First-principles data

Task: estimate the r2SCAN result for BiTi2O6 (P-31m).
Answer: magnetic moment 0.00 μB/formula unit

Task: estimate the r2SCAN result for cubic perovskite SrVO3.
Answer: magnetic moment 1.0 μB/formula unit

Task: estimate the r2SCAN result for monoclinic Ag1 F7 Ru1 (Cm, monoclinic).
Answer: magnetic moment 0.00 μB/formula unit

Q: What does r2SCAN give for monoclinic Cs1 H1 Nb2 O5 (P2, monoclinic)?
A: The magnetic moment is 0.00 μB/formula unit.

Task: estimate the optB88-vdW result for LaMn2SbBi (P3m1).
Answer: magnetic moment 0.17 μB/formula unit

Task: estimate the r²SCAN+rVV10 result for trigonal As2 O6 Sr1 (P-31m, trigonal).
Answer: magnetic moment 0.00 μB/formula unit

Q: What does r2SCAN give for cubic Al1 Mn1 Ru1 W1 (F-43m, cubic)?
A: The magnetic moment is 0.00 μB/formula unit.

Q: What does r2SCAN give for cubic K1 Na2 Sb1 (Fm-3m, cubic)?
A: The magnetic moment is 0.00 μB/formula unit.